SrCu2As2 in P4/nmm, face: (0 0 1) by a learned potential, on slabs that it relaxed and DFT didn't => mean surface energy of the equilibrium shape, from slabs that a learned potential relaxed and DFT didn't 0.95 J/m², share of the equilibrium shape on its main form of face, from slabs that a learned potential relaxed and DFT didn't 39 %, flatness of the equilibrium shape, from slabs that a learned potential relaxed and DFT didn't 1, elongation of the equilibrium shape, from slabs that a learned potential relaxed and DFT didn't 1.05, sphericity of the equilibrium shape, from slabs that a learned potential relaxed and DFT didn't 0.96, share of the equilibrium shape on {001}, from slabs that a learned potential relaxed and DFT didn't 4 %
MgCuIn in P-62m by a learned potential, on slabs that it relaxed and DFT didn't => mean surface energy of the equilibrium shape, from slabs that a learned potential relaxed and DFT didn't 0.92 J/m², share of the equilibrium shape on its main form of face, from slabs that a learned potential relaxed and DFT didn't 66 %, flatness of the equilibrium shape, from slabs that a learned potential relaxed and DFT didn't 1.3, elongation of the equilibrium shape, from slabs that a learned potential relaxed and DFT didn't 1, sphericity of the equilibrium shape, from slabs that a learned potential relaxed and DFT didn't 0.94
rhombohedral gadolinium oxide fluoride by a learned potential, on slabs that it relaxed and DFT didn't => mean surface energy of the equilibrium shape, from slabs that a learned potential relaxed and DFT didn't 0.77 J/m², share of the equilibrium shape on its main form of face, from slabs that a learned potential relaxed and DFT didn't 60 %, flatness of the equilibrium shape, from slabs that a learned potential relaxed and DFT didn't 1.5, elongation of the equilibrium shape, from slabs that a learned potential relaxed and DFT didn't 1, sphericity of the equilibrium shape, from slabs that a learned potential relaxed and DFT didn't 0.82